Within PET-OMat-S (machine-learned potential), MgBe2Se3 (Cc) is found to have a Hill shear modulus of 32.59 GPa, a Hill-averaged Young's modulus of 83.05 GPa, a VRH Poisson's ratio of 0.274, a polycrystalline longitudinal sound velocity of 5.233 km s⁻¹, a v_t (polycrystal) of 2.920 km s⁻¹ and an elastic Debye temperature θ_D of 355.3 K.
Co3Pt5 (P4/mmm) was studied in PET-OMat-S (machine-learned potential), where its Hill shear modulus equals 90.14 GPa, its Hill-averaged Young's modulus equals 233.0 GPa, its elastic stiffness c11 equals 369.4 GPa, its elastic stiffness c12 equals 77.97 GPa, its elastic stiffness c13 equals 135.4 GPa and its elastic stiffness c33 equals 255.4 GPa.
TaMoCo6 (P4/mmm) was studied in MACE-MPA-0 (machine-learned potential), where its Hill shear modulus equals 121.6 GPa, its Hill-averaged Young's modulus equals 309.8 GPa, its elastic stiffness c11 equals 352.8 GPa, its elastic stiffness c12 equals 173.8 GPa, its elastic stiffness c13 equals 165.2 GPa and its elastic stiffness c33 equals 342.1 GPa.
Within PET-OMat-S (machine-learned potential), ordered Nb0.5Ta0.5B (Pmc2_1) is found to have a Hill shear modulus of 198.8 GPa, a Hill-averaged Young's modulus of 479.5 GPa, a VRH Poisson's ratio of 0.206, a polycrystalline longitudinal sound velocity of 7.082 km s⁻¹, a v_t (polycrystal) of 4.311 km s⁻¹ and an elastic Debye temperature θ_D of 628.8 K.